DFT results

1. trigonal Ge15Se2 in P-3m1, no. 164: r2SCAN+rVV10 volume 23 Å³ per atom
2. monoclinic Ag2BiScS4 in P2/m, no. 10: r2SCAN meta-GGA volume 21 Å³ per atom
3. La3CuO5 in P21/c: r2SCAN meta-GGA volume 19 Å³ per atom
4. orthorhombic KLiBaF4 in Cmcm, no. 63: r2SCAN meta-GGA volume 15 Å³ per atom